Computed values

Task: estimate the r²SCAN+U result for La₃CeCu₂O₈ (P4mm, tetragonal).
Answer: volume of the conventional unit cell (14 atoms) 196.3 Å³

Q: What does PBE give for Hf₃TiN₂ (Cc, monoclinic)?
A: The volume of the conventional unit cell is 353.8 Å³ and the number of formula units Z is 4.

Q: What does PBEsol give for CuRhF₆ (P-3, trigonal) (remark: doubtful)?
A: The volume of the conventional unit cell (Z = 3) is 282.0 Å³.

Task: estimate the r²SCAN+rVV10 result for Cs₂PbNb₆Br₁₈ (R-3, rhombohedral).
Answer: volume of the conventional unit cell (hexagonal axes, Z = 3) 2331 Å³

Q: What does r²SCANh give for AlSbTe (R3, rhombohedral)?
A: The volume of the conventional unit cell (hexagonal axes) is 971.7 Å³, the number of formula units Z is 9 and the volume per atom is 35.99 Å³.

Task: estimate the r²SCAN result for Y₆Zn₃AlGa₂ (Immm, orthorhombic).
Answer: volume of the conventional unit cell (Z = 2) 546.7 Å³

Task: estimate the PBEsol result for CsLi2N (P1).
Answer: volume of the conventional unit cell 81.68 Å³ and number of formula units Z 1

Task: estimate the r²SCAN+rVV10 result for Ag₂CdSe₂ (Cmc2₁, orthorhombic).
Answer: volume of the conventional unit cell (20 atoms) 535.0 Å³

Q: What does HSE06 give for SrCaAu₂Zn (Imm2, orthorhombic)?
A: The volume of the conventional unit cell (10 atoms) is 251.7 Å³.

Task: estimate the HISS result for LaCu4Pd (F-43m).
Answer: volume of the conventional unit cell (24 atoms) 380.1 Å³ and volume per atom 15.84 Å³

Q: What does r²SCAN+rVV10 give for ZrSe₄ (P-3m1, trigonal)?
A: The volume of the conventional unit cell (5 atoms) is 137.8 Å³.

Q: What does PET-OMat-S (machine-learned potential) give for ordered InP₀.₅As₀.₅ (Pm, monoclinic)?
A: The volume of the conventional unit cell is 336.3 Å³, the number of atoms in the cell is 12 and the volume per atom is 28.02 Å³.

Q: What does r²SCAN give for BaPI (Cc, monoclinic)?
A: The volume of the conventional unit cell is 441.3 Å³, the number of atoms in the cell is 12 and the volume per atom is 36.77 Å³.

Task: estimate the r²SCAN result for ferberite (FeWO4) (P2/c).
Answer: volume of the conventional unit cell (12 atoms) 131.9 Å³

Q: What does PET-OMat-S (machine-learned potential) give for η-Ti₃N₂ (R-3m, rhombohedral)?
A: The volume of the conventional unit cell (hexagonal axes) is 170.1 Å³ and the number of formula units Z is 3.

Task: estimate the BEEF-vdW result for AgIn₂ (Fm-3m, cubic).
Answer: volume of the conventional unit cell (12 atoms) 320.1 Å³ and volume per atom 26.68 Å³

Task: estimate the r²SCAN result for Pd₆SiTe₂ (P-62m, hexagonal).
Answer: volume of the conventional unit cell 155.2 Å³ and number of formula units Z 1

Task: estimate the rev-vdW-DF2 result for KTlO (C2/m, monoclinic).
Answer: volume of the conventional unit cell 280.9 Å³ and number of formula units Z 4

Task: estimate the vdW-DF3-opt2 result for Al3SeS (P2/m).
Answer: volume of the conventional unit cell 202.7 Å³ and number of formula units Z 2

Q: What does r²SCAN+rVV10 give for C₂₀H₁₂ClO₂PS (P-1, triclinic)?
A: The volume of the conventional unit cell is 801.4 Å³ and the number of atoms in the cell is 74.

Q: What does PBEsol give for Tl₄BrCl₃ (Pm-3m, cubic)?
A: The volume of the conventional unit cell is 260.4 Å³ and the number of formula units Z is 1.

Task: estimate the r²SCAN result for Pt6Cu2Be (P-31m).
Answer: volume of the conventional unit cell 125.2 Å³ and number of formula units Z 1

Q: What does PBE give for AuCuSn₂ (P-3m1, trigonal)?
A: The volume of the conventional unit cell (Z = 1) is 85.82 Å³ and the volume per atom is 21.46 Å³.

Q: What does r²SCAN+U give for Tl₂VO₃ (Cmc2₁, orthorhombic)?
A: The volume of the conventional unit cell is 919.7 Å³ and the number of formula units Z is 8.